Computed values

trigonal Li4SrSi2S2 in P-3m1 | r²SCAN | magnetic moment per formula unit: 0.00 μB
tetragonal Sr2ZrGeO6 in I4/m | r²SCAN | net magnetic moment per f.u.: 0.00 Bohr magnetons
tetragonal La2V3O9 in P4/mmm | r²SCAN | total spin moment: 0.72 μB per formula unit
cubic LuIr3 in Pm-3m | GGA-PBE | net magnetic moment per f.u.: 0.00 Bohr magnetons
cubic Mn2OsSi in F-43m | HISS (remark: not the ground state) | total spin moment per formula unit: 8.00 μB
triclinic RbHg2F8 in P-1 | r²SCAN | net magnetic moment: 0.00 μB per formula unit
MgCdBr4 in R-3m | r²SCAN+rVV10 | magnetic moment: 0.00 μB per formula unit
KBa5Hf4RuTcO18 in P2/m | HSE | total magnetic moment per formula unit: 0.00 μB
trigonal CaMgNH in P3m1 | r²SCAN | magnetic moment: 0.00 μB/formula unit
α-Cu2As2O7 | r²SCAN+U | net magnetic moment: 0.00 μB/formula unit
wurtzite GaSb | r²SCAN+rVV10 | net magnetic moment: 0.00 μB per formula unit
tetragonal Co2AgCu in I4/mmm | HSE (remark: doubtful: the cells may be in different spin or electronic states, so their differences needn't come from the stated change; another spin order may be lower) | magnetic moment per formula unit: 4.04 μB
rhombohedral CePuO4 in R-3m | r²SCAN | net moment: 4.00 μB/formula unit
Sn4Te3Se in P2/c | r²SCAN+rVV10 | total magnetic moment: 0.00 μB per formula unit
Au6Sn7Si3P12 in R3 | r²SCAN+rVV10 | total magnetic moment per formula unit: 0.00 μB
tetragonal Y5SeS4 in I4/m | r²SCAN | M_tot: 0.00 μB per formula unit
NpPd2Si2 in I4/mmm | r²SCAN-L (remark: not the ground state) | total magnetic moment: 3.80 μB per formula unit
monoclinic V3NiO8 in Cm | HSE (remark: another spin order may be lower) | net moment per formula unit: 3.0 μB
orthorhombic SrIrIn4 in Pmma | r²SCAN | magnetic moment per formula unit: 0.00 μB
hexagonal CsKMg2Cl6 in P-6m2 | r²SCAN+rVV10 | magnetic moment: 0.00 μB/formula unit
tetragonal MnGe2 in I4/mcm | r²SCAN | total spin moment: 0.00 μB per formula unit
monoclinic Ba2MnRuO6 in C2/m | r²SCAN+U | magnetic moment: 1.0 μB per formula unit
monoclinic Pt10Ag7GaB2 in Cm | r²SCAN | total magnetic moment per formula unit: 0.00 μB
CuMnSbO4F2 in Pna21 | r²SCAN+U | net magnetic moment: 0.00 μB/formula unit
tetragonal Zr2MnFe in P4/mmm | r²SCAN | total magnetic moment: 3.49 μB per formula unit
rhombohedral YAm6O12 in R-3 | r²SCAN | magnetic moment: 33.00 μB/formula unit
Mg2FeIrP2 in Ibam | r²SCAN | net magnetic moment: 0.00 μB/formula unit
tetragonal SrFeNO2 in P4/mmm | AM05 (remark: another spin order may be lower) | net moment per formula unit: 2.05 μB
Sr4Mg3CoF16 in Cm | PBE+U (remark: another spin order may be lower) | net magnetic moment: 3.00 μB per formula unit
hexagonal MoVSe4 in P-6m2 | rSCAN | net magnetic moment: 1.00 μB/formula unit
trigonal (SeCl3)(SO3Cl) in P3 | r²SCAN+D4 | net magnetic moment: 0.00 μB/formula unit
tetragonal Mn2NiSi in P4/mmm | optB86b-vdW (remark: another spin order may be lower) | net moment: 3.71 μB/formula unit